DFT results

r2SCAN predicts that orthorhombic ZnInAlO₄ [Cmcm, #63] has an electron DOS effective mass of 0.29 m₀, a NC (300 K) of 3.8e+18 cm^-3, a splitting between the lowest and second-lowest conduction bands of 3.45 eV, an effective mass of holes of 1.9 m₀, a hole DOS mass mdh of 2.5 m₀ and a NV (300 K) of 1e+20 cm^-3.
r2SCAN+rVV10 predicts that Cs2NaPmCl6 [Fm-3m] has an electron DOS effective mass of 3.8 m₀, a NC (300 K) of 1.9e+20 cm^-3, a splitting between the lowest and second-lowest conduction bands of 0.00 eV, an effective mass of holes of 2.5 m₀, a hole DOS mass mdh of 9.2 m₀ and a NV (300 K) of 7e+20 cm^-3.
r2SCAN+U predicts that rhombohedral SrU(BO₃)₂ [R3̄, #148] has an electron DOS effective mass of 10 m₀, a NC (300 K) of 7.9e+20 cm^-3, a separation between the lowest conduction band and the next one of the same spin of 0.02 eV, an energy distance to the bottom of the conduction band of opposite spin of 0.81 eV, a hole DOS mass mdh of 23 m₀ and a NV (300 K) of 2.7e+21 cm^-3.
r2SCAN+rVV10 gives monoclinic AuSnSbTe₃ [P2₁/m, #11] an electron DOS effective mass of 0.57 m₀, a NC (300 K) of 1.1e+19 cm^-3, a splitting between the lowest and second-lowest conduction bands of 0.51 eV, an effective mass of holes of 0.19 m₀, a hole DOS mass mdh of 0.92 m₀ and a NV (300 K) of 2.2e+19 cm^-3.
r2SCAN+U predicts that tetragonal Ba₂MnSi₂O₇Cl [P4bm, #100] has an electron DOS effective mass of 4.4 m₀, a NC (300 K) of 2.3e+20 cm^-3, a separation between the lowest conduction band and the next one of the same spin of 0.00 eV, an effective mass of holes of 4.0 m₀, a hole DOS mass mdh of 12 m₀ and a NV (300 K) of 1e+21 cm^-3.
r2SCAN predicts that Li2CuSb [F-43m] has an electron DOS effective mass of 1.1 m₀, a NC (300 K) of 2.9e+19 cm^-3, a splitting between the lowest and second-lowest conduction bands of 0.55 eV, an effective mass of holes of 0.21 m₀, a hole DOS mass mdh of 1.0 m₀ and a NV (300 K) of 2.5e+19 cm^-3.
r2SCAN predicts that trigonal CaAl₂Ge₂O₈ [P3̄, #147] has an electron DOS effective mass of 0.45 m₀, a NC (300 K) of 7.6e+18 cm^-3, a splitting between the lowest and second-lowest conduction bands of 2.00 eV, an effective mass of holes of 10 m₀, a hole DOS mass mdh of 15 m₀ and a NV (300 K) of 1.4e+21 cm^-3.
r2SCAN predicts that BaHf(BO3)2 [R-3] has an electron DOS effective mass of 1.4 m₀, a NC (300 K) of 4.3e+19 cm^-3, a splitting between the lowest and second-lowest conduction bands of 0.36 eV, an effective mass of holes of 3.4 m₀, a hole DOS mass mdh of 4.0 m₀ and a NV (300 K) of 2e+20 cm^-3.
r2SCAN+rVV10 gives orthorhombic C₆H₄KN₃O₃S [P2₁2₁2₁, #19] an electron DOS effective mass of 11 m₀, a NC (300 K) of 9.1e+20 cm^-3, a splitting between the lowest and second-lowest conduction bands of 0.00 eV, an effective mass of holes of 9.6 m₀, a hole DOS mass mdh of 7.7 m₀ and a NV (300 K) of 5.4e+20 cm^-3.
r2SCAN gives tetragonal BaB₂Se₄ [I4/m, #87] an electron DOS effective mass of 4.4 m₀, a NC (300 K) of 2.3e+20 cm^-3, a splitting between the lowest and second-lowest conduction bands of 0.00 eV, an effective mass of holes of 0.89 m₀, a hole DOS mass mdh of 2.5 m₀ and a NV (300 K) of 1e+20 cm^-3.
r2SCAN+rVV10 gives orthorhombic MnThTe₃ [Cmcm, #63] an electron DOS effective mass of 1.4 m₀, a NC (300 K) of 4.1e+19 cm^-3, a separation between the lowest conduction band and the next one of the same spin of 0.38 eV, an effective mass of holes of 0.34 m₀, a hole DOS mass mdh of 0.37 m₀ and a NV (300 K) of 5.7e+18 cm^-3.
r2SCAN+U predicts that tetragonal ZrWO₄ [I4₁/amd, #141] has an electron DOS effective mass of 1.7 m₀, a NC (300 K) of 5.4e+19 cm^-3, a separation between the lowest conduction band and the next one of the same spin of 0.00 eV, an energy distance to the bottom of the conduction band of opposite spin of 0.10 eV, an effective mass of holes of 2.5 m₀ and a hole DOS mass mdh of 6.4 m₀.
r2SCAN gives BaZn2F6 [C2/m] an electron DOS effective mass of 0.56 m₀, a NC (300 K) of 1e+19 cm^-3, a splitting between the lowest and second-lowest conduction bands of 2.60 eV, an effective mass of holes of 12 m₀, a hole DOS mass mdh of 17 m₀ and a NV (300 K) of 1.7e+21 cm^-3.
r2SCAN gives monoclinic TlNb(PO₄)₂ [C2/m, #12] an electron DOS effective mass of 2.4 m₀, a NC (300 K) of 9.5e+19 cm^-3, a splitting between the lowest and second-lowest conduction bands of 0.12 eV, an effective mass of holes of 4.9 m₀, a hole DOS mass mdh of 9.1 m₀ and a NV (300 K) of 6.9e+20 cm^-3.
r2SCAN+rVV10 gives monoclinic RbTl₂PaSe₄ [P2/m, #10] an electron DOS effective mass of 7.1 m₀, a NC (300 K) of 4.7e+20 cm^-3, a splitting between the lowest and second-lowest conduction bands of 0.07 eV, an effective mass of holes of 0.73 m₀, a hole DOS mass mdh of 0.91 m₀ and a NV (300 K) of 2.2e+19 cm^-3.
r2SCAN+U+rVV10 gives tetragonal Tl₂MnCl₂F₂ [I4/mmm, #139] an electron DOS effective mass of 1.1 m₀, a NC (300 K) of 3e+19 cm^-3, a separation between the lowest conduction band and the next one of the same spin of 0.17 eV, an effective mass of holes of 0.82 m₀, a hole DOS mass mdh of 1.7 m₀ and a NV (300 K) of 5.7e+19 cm^-3.
r2SCAN predicts that monoclinic Li₂Tl₂PuS₄ [C2/m, #12] has an electron DOS effective mass of 5.5 m₀, a NC (300 K) of 3.3e+20 cm^-3, a separation between the lowest conduction band and the next one of the same spin of 0.03 eV, an energy distance to the bottom of the conduction band of opposite spin of 1.18 eV, an effective mass of holes of 1.1 m₀ and a hole DOS mass mdh of 0.85 m₀.
r2SCAN+rVV10 predicts that orthorhombic Rb₄I₃Cl [Cmmm, #65] has an electron DOS effective mass of 0.37 m₀, a NC (300 K) of 5.5e+18 cm^-3, a splitting between the lowest and second-lowest conduction bands of 0.68 eV, an effective mass of holes of 3.6 m₀, a hole DOS mass mdh of 4.6 m₀ and a NV (300 K) of 2.5e+20 cm^-3.
r2SCAN predicts that rhombohedral Na₂TlAgF₆ [R3, #146] has an electron DOS effective mass of 0.62 m₀, a NC (300 K) of 1.2e+19 cm^-3, a splitting between the lowest and second-lowest conduction bands of 4.14 eV, an effective mass of holes of 15 m₀, a hole DOS mass mdh of 29 m₀ and a NV (300 K) of 3.9e+21 cm^-3.
r2SCAN+rVV10 predicts that monoclinic C₁₃H₈ClNO₄ [Cc, #9] has an electron DOS effective mass of 9.1 m₀, a NC (300 K) of 6.9e+20 cm^-3, a splitting between the lowest and second-lowest conduction bands of 0.01 eV, an effective mass of holes of 8.1 m₀, a hole DOS mass mdh of 8.5 m₀ and a NV (300 K) of 6.2e+20 cm^-3.
r2SCAN gives monoclinic CaMgAmNbO₆ [Pc, #7] an electron DOS effective mass of 5.4 m₀, a NC (300 K) of 3.1e+20 cm^-3, a separation between the lowest conduction band and the next one of the same spin of 0.00 eV, an energy distance to the bottom of the conduction band of opposite spin of 1.58 eV, an effective mass of holes of 4.6 m₀ and a hole DOS mass mdh of 2.6 m₀.
r2SCAN+rVV10 predicts that cubic Bi₂MgS₄ [Fd3̄m, #227] has an electron DOS effective mass of 0.39 m₀, a NC (300 K) of 6.1e+18 cm^-3, a splitting between the lowest and second-lowest conduction bands of 0.13 eV, an effective mass of holes of 0.90 m₀, a hole DOS mass mdh of 4.0 m₀ and a NV (300 K) of 2e+20 cm^-3.
r2SCAN+rVV10 predicts that tetragonal Rb₃Cd₂Br₇ [I4/mmm, #139] has an electron DOS effective mass of 0.45 m₀, a NC (300 K) of 7.7e+18 cm^-3, a splitting between the lowest and second-lowest conduction bands of 1.32 eV, an effective mass of holes of 3.1 m₀, a hole DOS mass mdh of 8.2 m₀ and a NV (300 K) of 5.9e+20 cm^-3.
r2SCAN+rVV10 predicts that Mo2Te3Se [P-6m2] has an electron DOS effective mass of 1.2 m₀, a NC (300 K) of 3.3e+19 cm^-3, a splitting between the lowest and second-lowest conduction bands of 0.89 eV, an effective mass of holes of 1.2 m₀, a hole DOS mass mdh of 1.9 m₀ and a NV (300 K) of 6.4e+19 cm^-3.
r2SCAN gives monoclinic Li₂BiSbSe₄ [P2/m, #10] an electron DOS effective mass of 0.27 m₀, a NC (300 K) of 3.5e+18 cm^-3, a splitting between the lowest and second-lowest conduction bands of 0.77 eV, an effective mass of holes of 0.85 m₀, a hole DOS mass mdh of 1.7 m₀ and a NV (300 K) of 5.8e+19 cm^-3.
r2SCAN gives hexagonal Ba₃Rh₂MoO₉ [P6₃/mmc, #194] an electron DOS effective mass of 18 m₀, a NC (300 K) of 1.9e+21 cm^-3, a splitting between the lowest and second-lowest conduction bands of 0.00 eV, an effective mass of holes of 3.3 m₀, a hole DOS mass mdh of 6.6 m₀ and a NV (300 K) of 4.3e+20 cm^-3.
r2SCAN+rVV10 predicts that tetragonal K₂BaSiTe₄ [I4̄2m, #121] has an electron DOS effective mass of 0.40 m₀, a NC (300 K) of 6.2e+18 cm^-3, a splitting between the lowest and second-lowest conduction bands of 1.41 eV, an effective mass of holes of 0.86 m₀, a hole DOS mass mdh of 0.89 m₀ and a NV (300 K) of 2.1e+19 cm^-3.
r2SCAN+U gives monoclinic K₂Sr₃Mn₂(P₂O₇)₃ [P2₁, #4] an electron DOS effective mass of 0.55 m₀, a NC (300 K) of 1e+19 cm^-3, a separation between the lowest conduction band and the next one of the same spin of 0.53 eV, a hole DOS mass mdh of 12 m₀, a NV (300 K) of 1.1e+21 cm^-3 and a separation of the two highest valence bands in the VBM spin channel of 0.01 eV.
r2SCAN+rVV10 gives monoclinic Na₃AlTe₃ [P2₁/c, #14] an electron DOS effective mass of 2.3 m₀, a NC (300 K) of 8.7e+19 cm^-3, a splitting between the lowest and second-lowest conduction bands of 0.00 eV, an effective mass of holes of 1.5 m₀, a hole DOS mass mdh of 2.4 m₀ and a NV (300 K) of 9.5e+19 cm^-3.
r2SCAN predicts that NaIn2SbO6 [R3] has an electron DOS effective mass of 0.26 m₀, a NC (300 K) of 3.4e+18 cm^-3, a splitting between the lowest and second-lowest conduction bands of 4.40 eV, an effective mass of holes of 5.5 m₀, a hole DOS mass mdh of 15 m₀ and a NV (300 K) of 1.4e+21 cm^-3.
r2SCAN predicts that RbGe2N3 [Cmc21] has an electron DOS effective mass of 0.23 m₀, a NC (300 K) of 2.7e+18 cm^-3, a splitting between the lowest and second-lowest conduction bands of 1.89 eV, an effective mass of holes of 1.6 m₀, a hole DOS mass mdh of 1.7 m₀ and a NV (300 K) of 5.7e+19 cm^-3.
r2SCAN predicts that rhombohedral Li₄GaRh₃O₈ [R3̄m, #166] has an electron DOS effective mass of 2.6 m₀, a NC (300 K) of 1e+20 cm^-3, a splitting between the lowest and second-lowest conduction bands of 0.19 eV, an effective mass of holes of 2.7 m₀, a hole DOS mass mdh of 5.8 m₀ and a NV (300 K) of 3.5e+20 cm^-3.